Simulation summary

r2SCAN+rVV10 with independent particles and HSE06's gap, at 589 nm gives Al1 In1 O3 (space group P63/mmc) a birefringence at 589 nm, if that lies below the direct gap of 0.043 and a refractive index at 589 nm, if that lies below the direct gap of 1.87.